Simulation summary

When gamma-Si3N4 (+1.5% biaxial strain parallel to (001)) is calculated with LDA (remark: doubtful), the hole mass (harmonic mean over directions) is 0.783 m_e.
We ran r²SCAN on Al2PAs [P-4m2, No. 115] (+2% (001) biaxial strain, out-of-plane dimension fixed) and found that its hole mass (harmonic mean over directions) is 0.301 m_e, its energy relative to the unstrained cell is 9.716 meV/atom and its mean in-plane stress, positive in tension is 3.493 GPa.
When defect chalcopyrite CdGa2Se4 is calculated with GGA-PBEsol, the hole mass (harmonic mean over directions) is 0.273 m_e.
When GeC [R-3m, No. 166] is calculated with LDA, the hole mass (harmonic mean over directions) is 0.308 m_e.
When MgZnO2 [R-3m, No. 166] is calculated with rSCAN, the hole mass (harmonic mean over directions) is 1.099 m_e.
When Mg2ZnO3 [I4/mmm, No. 139] (+2.25% (001) biaxial strain, out-of-plane dimension fixed) is calculated with PBE+D3(BJ), the hole mass (harmonic mean over directions) is 0.900 m_e, the energy relative to the unstrained cell is 10.28 meV/atom and the mean in-plane stress, positive in tension is 7.572 GPa.
When cubic CsCdCl3 [Pm-3m, No. 221] is calculated with r²SCAN (remark: doubtful), the hole mass (harmonic mean over directions) is 0.631 m_e.
We ran LDA on Mg4Te3Se [Cm, No. 8] and found that its hole mass (harmonic mean over directions) is 0.481 m_e and its energy of mixing from MgTe and MgSe in the P63mc structure is 14.21 meV/atom.
When cristobalite-type BAsO4 (external pressure of 6 GPa) is calculated with MS2 (remark: doubtful), the hole mass (harmonic mean over directions) is 2.942 m_e.
In the lab, unstrained SiC (3C, F-43m) shows a hole mass of 0.45 m_e. We ran GGA-PBEsol on 3C-SiC [F-43m, No. 216] (uniaxial [110] strain of +2%, laterally clamped) and found that its hole mass (harmonic mean over directions) is 0.487 m_e, its energy relative to the unstrained cell is 5.773 meV/atom and its uniaxial stress, positive in tension is 9.571 GPa.
We ran GGA-PBEsol on Cd2HgS3 [P3m1, No. 156] and found that its hole mass (harmonic mean over directions) is 0.142 m_e.
We ran r²SCAN on MgAl2Se4 spinel and found that its hole mass (harmonic mean over directions) is 0.643 m_e.
When Sr3AsSb [Pm-3m] (at 2 GPa) is calculated with GGA-PBEsol (remark: doubtful: the gap is so narrow that the bands may be inverted), the hole mass (harmonic mean over directions) is 0.074 m_e.
When cubic perovskite CsHgF3 [Pm-3m] is calculated with optB88-vdW (remark: doubtful), the hole mass (harmonic mean over directions) is 0.858 m_e.
We ran LDA (VWN) on alpha-AlH3 (external pressure of 5 GPa) and found that its hole mass (harmonic mean over directions) is 0.898 m_e.
When quartz-type GaAsO4 (+1.5% biaxial strain parallel to (11-20)) is calculated with LDA (remark: doubtful), the hole mass (harmonic mean over directions) is 3.430 m_e.